DFT results

Calculations on anosovite-type Ta3N5 (+4.5% [001]/[010] shear strain) with PBE0 (remark: doubtful: the step to a band edge, which was taken from another method's bands, may not hold here) yield a calculated bandgap of 2.89 eV.
Calculations on LiSr2BiO (space group P4/mmm) with PBEsol yield a calculated bandgap of 0.00 eV.
Calculations on Li3SbS4 (space group I-42m) with HSE06 yield a calculated bandgap of 3.35 eV.
Calculations on Ba2NiCoN2 (space group Pmmm) with HSE06 yield a calculated bandgap of 0.00 eV.
Calculations on C24H40N2Si2 (space group P-1) with HSE06 yield a calculated bandgap of 4.25 eV.
With HSE06, we obtain for a Ni3Sn2(10-11) slab (space group R-3m) (17.6 Å thick film) a calculated bandgap of 0.00 eV.
Calculations on ordered Sn0.5Ge0.5N (space group I-42d) with HSE06 yield a calculated bandgap of 0.36 eV.
With HSE06, we obtain for Rb2NaVCl6 (space group Fm-3m) a calculated bandgap of 2.90 eV.